{"compound": "Sn2SiGe3", "space_group": "Cm", "method": "DFT (LDA)", "cell volume V (12 atoms) [Å³]": 297.8, "volume per atom [Å³]": 24.81}
{"compound": "CrCo₂PtN", "space_group": "P4/mmm, #123", "method": "DFT-PBEsol", "cell volume V (Z = 1) [Å³]": 53.44, "volume per atom [Å³]": 10.69}
{"compound": "WGaBr₆", "space_group": "F4̄3m, #216", "method": "DFT-HSE06", "cell volume V [Å³]": 1092, "number of atoms in the cell": 32}
{"compound": "sodium nitrite", "space_group": "Imm2, #44", "method": "r2SCAN+rVV10", "cell volume V (Z = 2) [Å³]": 100.8}
{"compound": "Ba₅Mg₂", "space_group": "Ibam, #72", "method": "DFT-r2SCAN", "cell volume V [Å³]": 1445, "number of atoms in the cell": 28, "volume per atom [Å³]": 51.60}
{"compound": "Cu2InGaSe4", "space_group": "I-42m", "method": "DFT-HSE06", "cell volume V [Å³]": 375.1, "number of formula units Z": 2, "volume per atom [Å³]": 23.44}
{"compound": "Ca₄Zr₃PbO₁₂", "space_group": "Im3̄m, #229", "method": "r2SCANh", "cell volume V [Å³]": 558.8, "number of formula units Z": 2}
{"compound": "Sr3Ti2ZrO9", "space_group": "P-3m1", "method": "MACE-MPA-0 (machine-learned potential)", "cell volume V (Z = 1) [Å³]": 195.9}
{"compound": "In₂AlGaSb₄", "space_group": "I4̄, #82", "method": "DFT-PBEsol", "cell volume V (16 atoms) [Å³]": 505.9}
{"compound": "NaNbSeS", "space_group": "P6̄m2, #187", "method": "MACE-MPA-0 (machine-learned potential)", "cell volume V (Z = 2) [Å³]": 156.7, "volume per atom [Å³]": 19.59}
{"compound": "InZrSc5Sn", "space_group": "Amm2", "method": "DFT-PBEsol", "cell volume V [Å³]": 351.5, "number of formula units Z": 2}
{"compound": "YAl₃N₄", "space_group": "Pmm2, #25", "method": "SevenNet-0 (machine-learned potential)", "cell volume V (Z = 1) [Å³]": 98.43, "volume per atom [Å³]": 12.30}
{"compound": "BaPtAuBi2", "space_group": "P21/m", "method": "r2SCAN+rVV10", "cell volume V (10 atoms) [Å³]": 270.2, "volume per atom [Å³]": 27.02}
{"compound": "SrCaSn", "space_group": "Pnma, #62", "method": "DFT-r2SCAN", "cell volume V (Z = 4) [Å³]": 420.8}
{"compound": "niobium diarsenide", "space_group": "C2/m, #12", "method": "BEEF-vdW", "cell volume V (Z = 4) [Å³]": 222.3}
{"compound": "Ba₂SnNbO₆", "space_group": "Fm3̄m, #225", "method": "vdW-DF-cx", "cell volume V (40 atoms) [Å³]": 602.9}
{"compound": "GaBNSb", "space_group": "R3m", "method": "rVV10", "cell volume V (hexagonal axes) [Å³]": 190.2, "number of formula units Z": 3}
{"compound": "tantalum arsenide", "space_group": "I4₁md, #109", "method": "AM05", "cell volume V [Å³]": 135.8, "number of atoms in the cell": 8}
{"compound": "defect chalcopyrite ZnGa2Se4", "space_group": "I-4", "method": "DFT-PBE", "cell volume V (14 atoms) [Å³]": 350.7, "volume per atom [Å³]": 25.05}
{"compound": "Sr₂Pd₃InSn₄", "space_group": "P4̄m2, #115", "method": "DFT-r2SCAN", "cell volume V [Å³]": 242.5, "number of formula units Z": 1}
{"compound": "SiGe", "space_group": "Pmma", "method": "DFT-PBEsol", "cell volume V [Å³]": 85.77, "number of atoms in the cell": 4}
{"compound": "PbGe₃Se₂Te₂", "space_group": "Fmm2, #42", "method": "DFT-r2SCAN", "cell volume V [Å³]": 916.2, "number of formula units Z": 4}
{"compound": "Ti₅Sb₃", "space_group": "Pnma, #62", "method": "r2SCAN+rVV10", "cell volume V (Z = 4) [Å³]": 603.5, "volume per atom [Å³]": 18.86}
{"compound": "Li₂BaSnO₄", "space_group": "I4̄2m, #121", "method": "MACE-MPA-0 (machine-learned potential)", "cell volume V (Z = 2) [Å³]": 232.2}